{"compound": "LiMoC2", "space_group": "R-3m", "method": "r²SCAN", "unit-cell volume (hexagonal axes) [Å³]": 126.7, "number of atoms in the cell": 12}
{"compound": "LiLuMo2O8", "space_group": "I-4", "method": "r2SCANh", "conventional cell volume (Z = 2) [Å³]": 281.5}
{"compound": "CsCu2I2Br", "space_group": "Cmcm", "method": "r2SCAN+rVV10", "volume of the unit cell [Å³]": 801.6, "number of formula units Z": 4}
{"compound": "ZrNbC2", "space_group": "R-3m", "method": "PBEsol", "unit cell volume (hexagonal axes) [Å³]": 141.0, "number of atoms in the cell": 12, "volume per atom [Å³]": 11.75}
{"compound": "Sr2NbTiO6", "space_group": "P4/mmm", "method": "PBE", "unit cell volume [Å³]": 128.4, "number of atoms in the cell": 10}
{"compound": "MgHgF3", "space_group": "Pm-3m", "method": "r²SCAN", "unit cell volume (5 atoms) [Å³]": 63.49, "volume per atom [Å³]": 12.70}
{"compound": "C30H36N2O2", "space_group": "P-1", "method": "r2SCAN+rVV10", "unit cell volume [Å³]": 577.5, "number of formula units Z": 1}
{"compound": "Cd4S2SeTe", "space_group": "P3m1", "method": "MACE-MPA-0 (machine-learned potential)", "conventional cell volume (8 atoms) [Å³]": 238.7}
{"compound": "Al3BAs3Sb", "space_group": "Amm2", "method": "PBEsol", "cell volume (16 atoms) [Å³]": 348.8}
{"compound": "L12 Pd3Sn", "space_group": "Pm-3m", "method": "PET-OMat (a learned potential that was trained on PBE), at its own relaxed structure and not DFT's", "unit cell volume [Å³]": 65.92, "number of formula units Z": 1}
{"compound": "Na3PO3S", "space_group": "R3c", "method": "r²SCAN", "cell volume (hexagonal axes) [Å³]": 733.9, "number of formula units Z": 6, "volume per atom [Å³]": 15.29}
{"compound": "VRu2TaO8", "space_group": "Cmm2", "method": "PBEsol", "volume of the conventional unit cell (Z = 2) [Å³]": 250.3}
{"compound": "Zn3SSe2", "space_group": "I-4m2", "method": "PBEsol", "volume of the unit cell (12 atoms) [Å³]": 255.7}
{"compound": "Lu2Au2Sn", "space_group": "P42/mnm", "method": "r²SCAN", "unit cell volume [Å³]": 440.4, "number of atoms in the cell": 20, "volume per atom [Å³]": 22.02}
{"compound": "GeSi3O8", "space_group": "P3", "method": "PET-OMAD-S (machine-learned potential)", "conventional cell volume [Å³]": 195.8, "number of formula units Z": 1}
{"compound": "Co3Ni5", "space_group": "P2/m", "method": "EAM (force field)", "unit-cell volume [Å³]": 87.95, "number of formula units Z": 1}
{"compound": "Zn2SbI", "space_group": "I-42d", "method": "HSE06+D3", "volume of the conventional unit cell [Å³]": 475.0, "number of formula units Z": 4}
{"compound": "3R-LaCuO2", "method": "MS1", "unit-cell volume (hexagonal axes) [Å³]": 217.9, "number of atoms in the cell": 12}
{"compound": "Hf4PtZn", "space_group": "Cmmm", "method": "r2SCAN+SOC", "unit cell volume [Å³]": 232.3, "number of atoms in the cell": 12}
{"compound": "Sb6S2Te7", "space_group": "C2/m", "method": "r²SCAN", "unit cell volume [Å³]": 978.1, "number of formula units Z": 2, "volume per atom [Å³]": 32.60}
{"compound": "Ni5SiP", "space_group": "P4/mmm", "method": "PBEsol", "volume of the conventional unit cell [Å³]": 75.94, "number of formula units Z": 1}
{"compound": "WMoB2", "space_group": "I-4m2", "method": "MACE-MPA-0 (machine-learned potential)", "unit cell volume [Å³]": 167.5, "number of atoms in the cell": 16, "volume per atom [Å³]": 10.47}
{"compound": "Ti2SiN", "space_group": "R-3m", "method": "r2SCAN+SOC", "volume of the conventional unit cell (hexagonal axes, 12 atoms) [Å³]": 150.1}
{"compound": "MgAg2SiTe4", "space_group": "I-42m", "method": "PBEsol", "unit cell volume [Å³]": 487.1, "number of atoms in the cell": 16}
{"compound": "VPd5Se", "space_group": "P4/mmm", "method": "PBEsol", "cell volume [Å³]": 108.5, "number of atoms in the cell": 7}
{"compound": "CaCu2SiP", "space_group": "I4mm", "method": "BEEF-vdW", "unit cell volume (10 atoms) [Å³]": 162.0}
{"compound": "RuNiGe4", "space_group": "R-3m", "method": "PET-OMat-S (machine-learned potential)", "conventional cell volume (hexagonal axes, 18 atoms) [Å³]": 298.2}
{"compound": "Ca2MoO5", "space_group": "C2", "method": "HSEsol", "conventional cell volume [Å³]": 234.2, "number of atoms in the cell": 16, "volume per atom [Å³]": 14.64}
{"compound": "Ru3Co", "space_group": "P6_3/mmc", "method": "CHGNet 0.3.0 (machine-learned potential)", "unit cell volume (Z = 2) [Å³]": 105.5}
{"compound": "Ce6Si4S17", "space_group": "P-1", "method": "r2SCAN+D3", "cell volume [Å³]": 1260, "number of formula units Z": 2}
{"compound": "Pb2Zn2Se3Te", "space_group": "Pm", "method": "vdW-DF", "volume of the conventional unit cell (8 atoms) [Å³]": 257.3}
{"compound": "SnGe", "space_group": "Imm2", "method": "LDA", "cell volume V (12 atoms) [Å³]": 338.5}